Calculated properties

1. Ni4IrZn5 in No. 123: DFT (r2SCAN) formation energy relative to the convex hull 14 meV atom⁻¹, crystal binding energy relative to isolated atoms 3.55 eV atom⁻¹, electronic density of states at the Fermi level N(EF) 0.41 per eV per atom, Sommerfeld constant without mass enhancement 9.6 mJ/(mol K²), ρ 10.45 g/cm^3, energy of formation including the spin-orbit interaction -0.239 eV atom⁻¹
2. ordered Sr0.5Ca0.5Ag in No. 51: DFT (r2SCAN) formation energy relative to the convex hull 9 meV atom⁻¹, crystal binding energy relative to isolated atoms 2.69 eV atom⁻¹, electronic density of states at the Fermi level N(EF) 0.62 per eV per atom, Sommerfeld constant without mass enhancement 2.94 mJ/(mol K²), ρ 4.87 g/cm^3